First-principles data

r2SCAN run on HfFeSi3 in P-6m2 finished: volumetric mass density = 7.27 g/cc, decomposition energy (negative if stable) = 103 meV/atom, cohesive energy (E_coh) = 5.42 eV atom⁻¹, density of states at the Fermi level = 0.20 per eV per atom
r2SCAN+rVV10 run on amorphous Si50Al18Sr18Ti14 oxide (remark: a learned potential made the glass) finished: gravimetric density = 3.054 g/cc, Young's modulus (Y) = 72.683 GPa, average number of nearest neighbors per cation = 4.749, average bond length = 1.966 Å, formation energy per atom (E_form) = -3.148 eV atom⁻¹
r2SCAN+rVV10 run on CaBi3 in Cmcm finished: volumetric mass density = 8.82 g/cc
r2SCAN+rVV10 run on Li4HgSn3F18 in R-3 finished: volumetric mass density = 5.08 g/cc, decomposition energy (negative if stable) = 2 meV/atom, cohesive energy (E_coh) = 4.11 eV atom⁻¹
r2SCAN+rVV10 run on Hg2NpO4 in P-1 finished: volumetric mass density = 10.10 g/cc, decomposition energy (negative if stable) = 14 meV/atom, cohesive energy (E_coh) = 4.37 eV atom⁻¹
r2SCAN+rVV10 run on 3R-tungsten diselenide finished: volumetric mass density = 9.130 g/cc, mean nearest-neighbor separation = 2.531 Å, a-axis length = 3.302 Å, unit-cell parameter c = 19.75 Å, average of the 3 shortest interatomic distances from the Se site = 2.531 Å; vs measured: WSe2 (hexagonal, P63/mmc): density 9 g/cm³
r2SCAN run on Sr5Br8Cl2 in P4/n finished: volumetric mass density = 4.09 g/cc, decomposition energy (negative if stable) = -3 meV/atom, cohesive energy (E_coh) = 4.00 eV atom⁻¹
r2SCAN+rVV10 run on non-crystalline NbTaTiOx (Nb:Ta:Ti = 69:18:13) (remark: a learned potential made the glass) finished: gravimetric density = 4.783 g/cc, Young's modulus (Y) = 72.475 GPa, average number of nearest neighbors per cation = 5.559, average bond length = 1.948 Å, formation energy per atom (E_form) = -2.919 eV atom⁻¹
r2SCAN+rVV10 run on non-crystalline TiMgOx (Ti:Mg = 62:38) (remark: a learned potential made the glass) finished: specific mass = 3.71 g/cc
r2SCAN+rVV10 run on P2Se3 in P21/c finished: volumetric mass density = 3.93 g/cc, decomposition energy (negative if stable) = -2 meV/atom, cohesive energy (E_coh) = 3.11 eV atom⁻¹
r2SCAN run on Ta5B3 in I4/mcm finished: volumetric mass density = 14.82 g/cc, decomposition energy (negative if stable) = 118 meV/atom, cohesive energy (E_coh) = 7.87 eV atom⁻¹, density of states at the Fermi level = 0.55 per eV per atom
r2SCAN+rVV10 run on Sn2SbS2I3 in Cmc21 finished: volumetric mass density = 5.17 g/cc, decomposition energy (negative if stable) = 55 meV/atom, cohesive energy (E_coh) = 2.95 eV atom⁻¹; vs measured: Sn2SbS2I3 (orthorhombic, Cmcm): density 5.44 g/cm³ (calculated from X-ray cell)
r2SCAN+rVV10 run on non-crystalline ZnGaInAlOx (Zn:Ga:In:Al = 39:31:25:5) (remark: a learned potential made the glass) finished: gravimetric density = 5.608 g/cc, Young's modulus (Y) = 94.466 GPa, average number of nearest neighbors per cation = 4.590, average bond length = 1.994 Å, formation energy per atom (E_form) = -1.843 eV atom⁻¹
r2SCAN+rVV10 run on CsIr4Al3Si in P4/nmm finished: volumetric mass density = 10.59 g/cc, decomposition energy (negative if stable) = 32 meV/atom, cohesive energy (E_coh) = 6.05 eV atom⁻¹, density of states at the Fermi level = 0.24 per eV per atom
r2SCAN run on TaPt6Pb in Cmmm, Cmmm order finished: volumetric mass density = 19.67 g/cc, mean nearest-neighbor separation = 2.775 Å, a-axis length = 5.720 Å, lattice parameter b = 16.99 Å, unit-cell parameter c = 8.123 Å
r2SCAN+rVV10 run on non-crystalline Hf-Si-O-N (cation ratio Hf:Si = 85:15, N/(N+O) = 0.42) (remark: a learned potential made the glass) finished: gravimetric density = 8.956 g/cc, Young's modulus (Y) = 152 GPa, average number of nearest neighbors per cation = 5.68, average bond length = 2.085 Å, formation energy per atom (E_form) = -2.72 eV atom⁻¹